Q: What does GGA-PBEsol give for La$_{2}$Cu$_{2}$O$_{5}$ [#84]?
A: The energy of formation is -2.19 eV/atom.

Task: estimate the r²SCAN result for ScZrFeSi$_{2}$ [#12].
Answer: energy of formation -0.75 eV/atom

Task: estimate the HSE result for Ca$_{6}$Zn$_{5}$Sn [#71].
Answer: energy of formation -0.29 eV/atom

Task: estimate the HSE result for Na$_{3}$La(BO$_{3}$)$_{2}$ [#14].
Answer: energy of formation -2.55 eV/atom

Q: What does HSE give for CuB2O4 [C2/c] (remark: not the ground state)?
A: The energy of formation is -1.97 eV/atom.

Task: estimate the r²SCAN result for Li$_{3}$PaPu$_{2}$S$_{6}$ [#12].
Answer: energy of formation -1.85 eV/atom

Task: estimate the MACE-MPA-0 (machine-learned potential) result for ordered Hf$_{0.25}$Ti$_{0.5}$Zr$_{0.25}$O$_{2}$ [#44].
Answer: energy of formation -3.36 eV/atom

Q: What does r²SCAN give for SrAsF [#63]?
A: The energy of formation is -2.57 eV/atom.

Task: estimate the r²SCAN result for La$_{2}$Ir$_{2}$Be [#15].
Answer: energy of formation -0.66 eV/atom

Task: estimate the HSE result for Sn$_{2}$ZrPbO$_{6}$ [#99] (remark: doubtful: it includes the strain energy of another functional's geometry).
Answer: energy of formation -1.94 eV/atom

Q: What does r²SCAN give for Ca3InNSb2 [Immm]?
A: The energy of formation is -0.96 eV/atom.

Q: What does r2SCAN+U give for Ni$_{8}$CrNb$_{15}$O$_{48}$ [#1]?
A: The energy of formation is -2.57 eV/atom.